Simulation summary

Crystal, Symmetry, Method, Unit cell volume [Å³], Number of formula units Z
triclinic CrVMoO7, P-1, PBE+U, 296.4, 2